DFT results

* Ag2InSn in P4/mmm, Al substituting for Sn, 25% Al: PBEsol a-axis length 4.309 angstrom, c 4.269 angstrom, ⟨d⟩ from the doped site to its 12 NNs 2.971 angstrom, atomic volume change ΔΩ/Ω0 -2.641 %
* tetragonal AgSc2Li in P4/nmm, No. 129: PBE crystal density 4.14 g/cc, energy relative to the most stable decomposition products 27 meV/atom, cohesive energy Ec 3.22 eV atom⁻¹, DOS(EF) 0.98 per eV per atom
* trigonal selenium in P3121, No. 152, biaxially strained by +3% in the (0001) plane, cell otherwise fixed: PBE+D3(BJ) average distance from each atom to its closest neighbor 2.434 angstrom, minimum first-shell coordination distance d_min of Se 2.434 angstrom, longest center-to-vertex distance in the Se coordination polyhedron 2.434 angstrom
* orthorhombic barium zinc fluoride in Cmc21, No. 36: r²SCAN, for one domain at 0 K absolute c-axis piezoelectric strain coefficient d33 12.5 pC/N
* LiSbSe2 in R-3m: r2SCAN electronic part of the relative permittivity (εel) 12.38, lowest zone-center optical phonon frequency -28 1/cm, highest optical phonon frequency for q → 0 including the nonanalytic term 301 1/cm
* cubic Al4Cu9Pt3 in P-43m, No. 215: PBE magnetic moment 0.00 μB per atom
* Nb2CAs MAX phase: r2SCAN ΔEf -0.79 eV atom⁻¹
* Cr3Ni in Pm-3m, no spin: r2SCAN bulk modulus K 265 GPa